{"formula": "BaGa₄O₇", "sg": "Pmn2₁", "case": "fluorine at the oxygen position, 4b position, fractional coordinates 0.13, 0.72, 0.86", "xc": "HSE06 hybrid DFT", "transition level above valence band (+1/-1) [eV]": 4.01, "transition level below conduction band (+1/-1) [eV]": 0.57}
{"formula": "Pb₃ZrTi₂O₉", "sg": "Pmm2", "case": "nitrogen at the oxygen position, 1c site (0.5, 0, 0.65)", "xc": "DD-RSH-CAM", "transition level above valence band (+3/+2) [eV]": 0.40, "transition level below conduction band (+3/+2) [eV]": 3.55}
{"formula": "ZnMoTeO₆", "sg": "P2₁2₁2", "case": "molybdenum vacancy", "xc": "DD-RSH-CAM", "transition level above valence band (-2/-6) [eV]": 3.40, "transition level below conduction band (-2/-6) [eV]": 1.62}
{"formula": "Dy₂O₃ (dysprosium oxide)", "sg": "P3̄m1", "case": "dysprosium vacancy", "xc": "HSE06 hybrid DFT", "remark": "further charges may be stable; 4f levels left out", "transition level above valence band (+3/+2) [eV]": 0.08, "transition level below conduction band (+3/+2) [eV]": 5.67, "transition level above valence band (+2/+1) [eV]": 0.77, "transition level below conduction band (+2/+1) [eV]": 4.98, "transition level above valence band (+1/-1) [eV]": 1.17, "transition level below conduction band (+1/-1) [eV]": 4.57}
{"formula": "Mo₂Se₃S", "sg": "P3m1", "case": "selenium vacancy, site at 0 0 0.62, multiplicity 1, Wyckoff letter a", "xc": "r2SCAN+rVV10 with HSE06 band edges", "remark": "further charges may be stable", "transition level above valence band (0/-1) [eV]": 1.07, "transition level below conduction band (0/-1) [eV]": 0.15}
{"formula": "CdBeS₂", "sg": "Pna2₁", "case": "sulfur on the cadmium site", "xc": "HSE06 hybrid DFT", "transition level above valence band (-1/-2) [eV]": 2.12, "transition level below conduction band (-1/-2) [eV]": 1.48}
{"formula": "MgCd7O8", "sg": "P3m1", "case": "Li on Cd's site, site 1b at 1/3 2/3 0.49", "xc": "r2SCAN with HSE06 band edges", "transition level above valence band (0/-1) [eV]": 0.44, "transition level below conduction band (0/-1) [eV]": 1.02}
{"formula": "La₄Bi₂O₉", "sg": "P1", "case": "lead at the bismuth position, site at 0.62 0.08 0.32, multiplicity 1, Wyckoff letter a", "xc": "DD-RSH-CAM", "remark": "further charges may be stable", "transition level above valence band (0/-1) [eV]": 1.57, "transition level below conduction band (0/-1) [eV]": 3.01}
{"formula": "Ba₂TiO₄ (barium orthotitanate)", "sg": "P2₁/c", "case": "hydrogen at an interstitial site", "xc": "HSE06 hybrid DFT", "transition level above valence band (+1/-1) [eV]": 3.93, "transition level below conduction band (+1/-1) [eV]": 1.83}
{"formula": "BaGe2As2", "sg": "P42mc", "case": "Te on As's site", "xc": "HSE06 hybrid DFT", "transition level above valence band (+1/0) [eV]": 0.69, "transition level below conduction band (+1/0) [eV]": 0.01}
{"formula": "HgP₂", "sg": "P4₃2₁2", "case": "carbon at the phosphorus position, 8b position, fractional coordinates 0.02, 0.02, 0.63", "xc": "HSE06 hybrid DFT", "remark": "further charges may be stable", "transition level above valence band (+1/-1) [eV]": 0.16, "transition level below conduction band (+1/-1) [eV]": 1.66}
{"formula": "Y2WO6", "sg": "P212121", "case": "interstitial O", "xc": "r2SCAN with HSE06 band edges", "transition level above valence band (+2/+1) [eV]": 1.25, "transition level below conduction band (+2/+1) [eV]": 3.74, "transition level above valence band (+1/0) [eV]": 1.68, "transition level below conduction band (+1/0) [eV]": 3.30, "transition level above valence band (0/-2) [eV]": 2.61, "transition level below conduction band (0/-2) [eV]": 2.37}
{"formula": "cubic sodium sulfide", "case": "fluorine at the sulfur position", "xc": "DD-RSH-CAM", "transition level above valence band (+1/0) [eV]": 3.87, "transition level below conduction band (+1/0) [eV]": 1.07, "transition level above valence band (0/-1) [eV]": 4.56, "transition level below conduction band (0/-1) [eV]": 0.39}
{"formula": "Ag6Mo10O33", "sg": "P-1", "case": "Mo vacancy, site 2i at 0.18 -0.0 0.68", "xc": "HSE06 hybrid DFT", "remark": "further charges may be stable", "transition level above valence band (-3/-4) [eV]": 2.64, "transition level below conduction band (-3/-4) [eV]": 0.48, "transition level above valence band (-4/-6) [eV]": 2.80, "transition level below conduction band (-4/-6) [eV]": 0.32}
{"formula": "21R-SiC", "sg": "R3m", "case": "Al on C's site, site 3a at 0 0 0.27", "xc": "HSE06 hybrid DFT", "remark": "further charges may be stable", "transition level above valence band (+3/+1) [eV]": 0.76, "transition level below conduction band (+3/+1) [eV]": 1.98, "transition level above valence band (+1/0) [eV]": 1.40, "transition level below conduction band (+1/0) [eV]": 1.34, "transition level above valence band (0/-1) [eV]": 2.26, "transition level below conduction band (0/-1) [eV]": 0.48, "measured": "SiC (4H, P63mc): defect level above the valence band = 198 meV (for Al, 298 K, acceptor, hexagonal site); SiC (6H, P63mc): defect level above the valence band = 0.249 eV (for Al, acceptor, one of several levels listed)"}
{"formula": "As₂SeS₂", "sg": "P2₁/c", "case": "nitrogen at the sulfur position, reduced coordinates (0.37, 0.63, 0.38), position 4e", "xc": "r2SCAN+rVV10 with HSE06 band edges", "remark": "further charges may be stable", "transition level above valence band (+2/0) [eV]": 0.05, "transition level below conduction band (+2/0) [eV]": 1.74, "transition level above valence band (0/-1) [eV]": 0.59, "transition level below conduction band (0/-1) [eV]": 1.20}
{"formula": "Bi2S6O21", "sg": "P-1", "case": "O vacancy, site 2i at 0.27 0.72 0.44", "xc": "DD-RSH-CAM", "transition level above valence band (+2/0) [eV]": 3.26, "transition level below conduction band (+2/0) [eV]": 4.87}
{"formula": "SnTa₂O₆", "sg": "C2/c", "case": "tantalum on the tin site", "xc": "DD-RSH-CAM", "remark": "further charges may be stable", "transition level above valence band (+3/+2) [eV]": 1.35, "transition level below conduction band (+3/+2) [eV]": 2.14, "transition level above valence band (+2/+1) [eV]": 2.37, "transition level below conduction band (+2/+1) [eV]": 1.12}
{"formula": "sinoite (disilicon dinitride oxide)", "case": "oxygen on the nitrogen site neighboring hydrogen at an interstitial site", "xc": "HSE06 hybrid DFT", "remark": "the host may rearrange around O_N–H_i(-2)", "transition level above valence band (0/-2) [eV]": 5.76, "transition level below conduction band (0/-2) [eV]": 0.85}
{"formula": "orthorhombic lanthanum tantalate", "case": "hydrogen at an interstitial site", "xc": "r2SCAN with HSE06 band edges", "remark": "The perfect crystal gains by a distortion that a defect or a carrier set off in another calculation, so it is probably unstable at 0 K, and these numbers are for the undistorted form", "transition level above valence band (+1/-1) [eV]": 3.79, "transition level below conduction band (+1/-1) [eV]": 1.12}
{"formula": "amorphous Zr₀.₁₆₆₇Si₀.₁₆₆₇O₀.₆₆₆₇", "case": "iron at the silicon position, average over sites", "xc": "HSE06 hybrid DFT", "remark": "this method failed its lab check; a learned potential made the glass; the carrier often lies away from the defect; often metastable", "transition level above valence band (-2/-3) [eV]": 5.49, "transition level below conduction band (-2/-3) [eV]": 0.08}
{"formula": "GaN (gallium nitride)", "case": "phosphorus at the gallium position", "xc": "r2SCAN with HSE06 band edges", "remark": "further charges may be stable", "transition level above valence band (+2/+1) [eV]": 3.09, "transition level below conduction band (+2/+1) [eV]": 0.11, "transition level above valence band (+1/0) [eV]": 3.17, "transition level below conduction band (+1/0) [eV]": 0.03}
{"formula": "amorphous Al3O3N", "case": "Ga on Al's site, mean over sites", "xc": "HSE06 hybrid DFT", "remark": "this method failed its lab check in oxides; a learned potential made the glass; often metastable", "transition level above valence band (0/-1) [eV]": 4.84, "transition level below conduction band (0/-1) [eV]": -0.27}
{"formula": "Ca3Al2As4", "sg": "C2/c", "case": "Ca vacancy, site 8f at 0.12 0.37 0.98", "xc": "r2SCAN with HSE06 band edges", "transition level above valence band (0/-1) [eV]": 0.01, "transition level below conduction band (0/-1) [eV]": 1.72, "transition level above valence band (-1/-2) [eV]": 0.06, "transition level below conduction band (-1/-2) [eV]": 1.67}
{"formula": "amorphous Hf₀.₃₃₃₃O₀.₆₆₆₇", "case": "magnesium at the hafnium position, average over sites", "xc": "r2SCAN meta-GGA", "remark": "the same calculation in HSE06 failed its lab check; a learned potential made the glass", "transition level above valence band (0/-1) [eV]": 1.35, "transition level above valence band (-1/-2) [eV]": 0.67, "transition level above valence band (0/-2) [eV]": 1.01}
{"formula": "amorphous Al₀.₂₈₅₇Mg₀.₁₄₂₉O₀.₅₇₁₄", "case": "oxygen self-interstitial, average over sites", "xc": "HSE06 hybrid DFT", "remark": "this method failed its lab check; a learned potential made the glass", "transition level above valence band (0/-2) [eV]": 1.80, "transition level below conduction band (0/-2) [eV]": 3.37}
{"formula": "Sr₆SeS₅", "sg": "C2/m", "case": "selenium on the sulfur site, at (x, y, z) = (0, 0.33, 0), Wyckoff 4g", "xc": "r2SCAN+rVV10 with HSE06 band edges", "transition level above valence band (+1/0) [eV]": 0.04, "transition level below conduction band (+1/0) [eV]": 3.31}
{"formula": "BaGe2P2", "sg": "P42mc", "case": "S on P's site", "xc": "r2SCAN with HSE06 band edges", "transition level above valence band (+1/0) [eV]": 1.24, "transition level below conduction band (+1/0) [eV]": 0.01}
{"formula": "LiTbSe₂", "sg": "R3̄m", "case": "lithium vacancy", "xc": "HSE06 hybrid DFT", "remark": "further charges may be stable; 4f levels left out", "transition level above valence band (0/-1) [eV]": 0.03, "transition level below conduction band (0/-1) [eV]": 2.28}
{"formula": "CdZn₂S₃", "sg": "Cc", "case": "sulfur self-interstitial", "xc": "r2SCAN with HSE06 band edges", "transition level above valence band (+1/0) [eV]": 0.63, "transition level below conduction band (+1/0) [eV]": 2.19}
{"formula": "GaAl₃Sb₄", "sg": "P4̄3m", "case": "silicon at the aluminum position", "xc": "HSE06 hybrid DFT", "transition level above valence band (+1/0) [eV]": 1.11, "transition level below conduction band (+1/0) [eV]": 0.01}
{"formula": "amorphous Si₀.₃₃₃₃O₀.₆₆₆₇", "case": "niobium at the silicon position, average over sites", "xc": "r2SCAN meta-GGA", "remark": "the same calculation in HSE06 failed its lab check; a learned potential made the glass", "transition level above valence band (+1/0) [eV]": 3.42, "transition level above valence band (0/-1) [eV]": 5.42}